Computed values

crystal, functional, remark, result, experiment
In0.1875Al0.3125Ga0.5N/AlN heterostructure on Al0.625Ga0.375N(0001), HSE06 + SOC, this method failed a lab check: barrier for holes, valence-band offset (In0.1875Al0.3125Ga0.5N minus AlN) 0.724 eV, -
β-Ga2O3/β-In0.25Al0.75GaO3 heterostructure on β-AlGaO3(001), a dielectric-dependent hybrid + SOC, this method failed a lab check: barrier for holes, valence-band offset (β-Ga2O3 minus β-In0.25Al0.75GaO3) -0.028 eV, -
GaN/AlN heterostructure on GaN(0001), HSE06 + SOC, this method failed a lab check: barrier for holes, valence-band offset (GaN minus AlN) 0.494 eV, "the interface of AlN with GaN: valence band offset = 0.6 eV (GaN's edge is the higher, film, GaN/AlN growth order, on SiC or Al2O3, in situ XPS)"
β-Al0.75Ga1.25O3/β-Al0.75In0.25GaO3 on β-Ga2O3(010), a dielectric-dependent hybrid + SOC, this method failed a lab check: barrier for holes, valence-band offset (β-Al0.75Ga1.25O3 minus β-Al0.75In0.25GaO3) 0.001 eV, -
GaSb/InSb0.5As0.5 heterostructure on InSb0.5As0.5(001), HSE06 + SOC, a layer has next to no gap, valence-band offset (GaSb minus InSb0.5As0.5) 0.321 eV; calculated Eg(GaSb) 0.142 eV, -
In0.0625Al0.5Ga0.4375As/Al0.5625In0.4375P heterostructure on GaAs(110), HSE06 + SOC, -, valence-band offset (In0.0625Al0.5Ga0.4375As minus Al0.5625In0.4375P) 0.559 eV; calculated Eg(In0.0625Al0.5Ga0.4375As) 1.874 eV; calculated Eg(In0.4375Al0.5625P) 2.196 eV, -
β-Al0.75Ga1.25O3/β-Ga2O3 on β-Al0.5Ga1.5O3(−201), a dielectric-dependent hybrid + SOC, this method failed a lab check: barrier for holes, valence-band offset (β-Al0.75Ga1.25O3 minus β-Ga2O3) -0.131 eV, -
PbHfO3/SrHfO3 heterostructure on SrHfO3(001), a dielectric-dependent hybrid + SOC, -, valence-band offset (PbHfO3 minus SrHfO3) 1.249 eV; calculated Eg(PbHfO3) 3.588 eV; calculated Eg(SrHfO3) 6.437 eV, -
Ga0.8125Al0.1875N/Ga0.375Al0.625N heterostructure on Ga0.8125Al0.1875N(10−10), HSE06 + SOC, this method failed a lab check: barrier for holes, valence-band offset (Ga0.8125Al0.1875N minus Ga0.375Al0.625N) 0.356 eV, -
β-Ga1.75In0.25O3/β-Ga2O3 heterostructure on β-Ga2O3(010), a dielectric-dependent hybrid + SOC, this method failed a lab check: barrier for holes, valence-band offset (β-Ga1.75In0.25O3 minus β-Ga2O3) -0.0427 eV, -
Ca0.5Pb0.5HfO3/PbHf0.25Ti0.75O3 on KNbO3(001), a dielectric-dependent hybrid + SOC, -, valence-band offset (Ca0.5Pb0.5HfO3 minus PbHf0.25Ti0.75O3) 0.059 eV; calculated Eg(Ca0.5Pb0.5HfO3) 4.343 eV; calculated Eg(PbHf0.25Ti0.75O3) 2.497 eV, -
Al0.75In0.25N/In0.25Al0.625Ga0.125N heterostructure on GaN(0001), HSE06 + SOC, this method failed a lab check: barrier for holes, valence-band offset (Al0.75In0.25N minus In0.25Al0.625Ga0.125N) -0.099 eV, -
NaTaO3/KTaO3 heterostructure on KTaO3(001), a dielectric-dependent hybrid + SOC, -, valence-band offset (NaTaO3 minus KTaO3) 0.040 eV; calculated Eg(NaTaO3) 4.064 eV; calculated Eg(KTaO3) 3.775 eV, -
In0.125Al0.875As0.5Sb0.5/Al0.75Ga0.25As0.5625Sb0.4375 heterostructure on InP(001), HSE06 + SOC, -, valence-band offset (In0.125Al0.875As0.5Sb0.5 minus Al0.75Ga0.25As0.5625Sb0.4375) 0.029 eV; calculated Eg(In0.125Al0.875As0.5Sb0.5) 1.511 eV; calculated Eg(Al0.75Ga0.25As0.5625Sb0.4375) 1.544 eV, -
Ge/AlSb0.375P0.625 heterostructure on Ge(110), HSE06 + SOC, -, valence-band offset (Ge minus AlSb0.375P0.625) 0.770 eV; calculated Eg(Ge) 0.716 eV; calculated Eg(AlP0.625Sb0.375) 1.252 eV, -
MgSe0.875S0.125/InP0.4375As0.5625 heterostructure on CdS0.4375Se0.5625(110), HSE06 + SOC, -, valence-band offset (MgSe0.875S0.125 minus InP0.4375As0.5625) -1.631 eV; calculated Eg(MgS0.125Se0.875) 3.378 eV; calculated Eg(InAs0.5625P0.4375) 0.727 eV, -
Hg0.25Zn0.75S0.6875Se0.1875Te0.125/Ge heterostructure on Ge(110), HSE06 + SOC, -, valence-band offset (Hg0.25Zn0.75S0.6875Se0.1875Te0.125 minus Ge) -1.228 eV; calculated Eg(Hg0.25Zn0.75S0.6875Se0.1875Te0.125) 1.704 eV; calculated Eg(Ge) 0.716 eV, -
AlAs/Zn0.625Hg0.375S heterostructure on GaAs(110), HSE06 + SOC, -, valence-band offset (AlAs minus Zn0.625Hg0.375S) 0.653 eV; calculated Eg(AlAs) 1.969 eV; calculated Eg(Hg0.375Zn0.625S) 1.797 eV, -
AlAs/Al0.1875In0.8125P heterostructure on GaAs(110), HSE06 + SOC, -, valence-band offset (AlAs minus Al0.1875In0.8125P) -0.142 eV; calculated Eg(AlAs) 1.969 eV, -
CaSnO3/SrSn0.5Hf0.5O3 heterostructure on SrSn0.5Hf0.5O3(001), a dielectric-dependent hybrid + SOC, -, valence-band offset (CaSnO3 minus SrSn0.5Hf0.5O3) 0.003 eV; calculated Eg(CaSnO3) 4.466 eV; calculated Eg(SrHf0.5Sn0.5O3) 6.754 eV, -
Ga0.875In0.125N/GaN heterostructure on GaN(0001), HSE06 + SOC, this method failed a lab check: barrier for holes, valence-band offset (Ga0.875In0.125N minus GaN) 0.137 eV, -
β-Al0.25In0.25Ga1.5O3/β-Al0.75In0.5Ga0.75O3 heterostructure on β-Al0.75In0.5Ga0.75O3(001), a dielectric-dependent hybrid + SOC, this method failed a lab check: barrier for holes, valence-band offset (β-Al0.25In0.25Ga1.5O3 minus β-Al0.75In0.5Ga0.75O3) -0.00907 eV, -
β-Ga2O3/β-In0.25Al0.75GaO3 heterostructure on β-Ga2O3(−201), a dielectric-dependent hybrid + SOC, this method failed a lab check: barrier for holes, valence-band offset (β-Ga2O3 minus β-In0.25Al0.75GaO3) -0.0667 eV, -
Ge/Zn0.3125Mg0.6875S0.8125Te0.1875 on Ge(110), HSE06 + SOC, -, valence-band offset (Ge minus Zn0.3125Mg0.6875S0.8125Te0.1875) 1.829 eV; calculated Eg(Ge) 0.716 eV; calculated Eg(Zn0.3125Mg0.6875S0.8125Te0.1875) 2.948 eV, -